Compound	Space group	Functional	Remark	Result
orthorhombic Y4IrGe8	Pmm2	r2SCAN	-	ΔE_hull 76 meV atom⁻¹; atomization energy per atom 4.88 eV per atom; N(EF) 0.35 per eV per atom; γ_band 10.8 mJ/(mol K²); calculated density 6.92 g/cm^3; formation energy with SOC -0.675 eV per atom
orthorhombic Li2ZnI4 (lithium zinc iodide)	Pnma	r2SCAN+rVV10	-	heat capacity at constant volume (50 K) 87.5 J/(mol K); heat capacity at constant volume (100 K) 134.4 J/(mol K); heat capacity at constant volume (200 K) 161.7 J/(mol K); heat capacity at constant volume (298 K) 168.7 J/(mol K); heat capacity at constant volume (600 K) 172.9 J/(mol K); heat capacity at constant volume (1000 K) 174.3 J/(mol K)
hexagonal HfTaP2	P6_3/mmc	r2SCAN, harmonic, at constant volume	-	harmonic heat capacity CV at 298 K (r2SCAN) 89.2 J/(mol K)
tetragonal Y3ZrPd12	P4/mmm	r2SCAN	-	ΔE_hull 1 meV atom⁻¹; atomization energy per atom 5.09 eV per atom; N(EF) 0.25 per eV per atom; γ_band 9.3 mJ/(mol K²); calculated density 10.07 g/cm^3
La2TiN3	C2/c	r2SCAN	-	ΔE_hull 23 meV atom⁻¹; atomization energy per atom 6.13 eV per atom; N(EF) 0.36 per eV per atom; γ_band 5.10 mJ/(mol K²); calculated density 6.34 g/cm^3
Si27As20Te53 glass (at.%)	-	r2SCAN+rVV10	a learned potential made the glass	phonon contribution to the entropy at 300 K 4.83 k_B per atom; zero point energy EZP 30.7 meV atom⁻¹
TbCu4Al8	I4/mmm	r2SCAN	-	ΔE_hull 0.0 meV atom⁻¹; N(EF) 0.25 per eV per atom; γ_band 7.7 mJ/(mol K²); calculated density 5.37 g/cm^3
Ta4MoC4	I4/m	PBEsol+DMFT	-	Sommerfeld coefficient γ 6.084 mJ/(mol K²)
cubic BaSrMgWO6	F-43m	r2SCAN	-	heat capacity at constant volume (50 K) 44 J/(mol K); heat capacity at constant volume (100 K) 96 J/(mol K); heat capacity at constant volume (200 K) 163 J/(mol K); heat capacity at constant volume (298 K) 197 J/(mol K); heat capacity at constant volume (600 K) 233 J/(mol K); heat capacity at constant volume (1000 K) 243 J/(mol K)
amorphous Sb27Ga17Te50Se6	-	r2SCAN+rVV10	a learned potential made the glass	phonon contribution to the entropy at 300 K 5.65 k_B per atom; zero point energy EZP 19.9 meV atom⁻¹
tetragonal Ca2Pd4Ga3Ge	P-4m2	r2SCAN	-	ΔE_hull 44 meV atom⁻¹; atomization energy per atom 4.03 eV per atom; N(EF) 0.53 per eV per atom; γ_band 12.5 mJ/(mol K²); calculated density 6.97 g/cm^3
trigonal Ni7Cu2	P-31m	PBEsol+DMFT	-	Sommerfeld coefficient γ 127.44 mJ/(mol K²)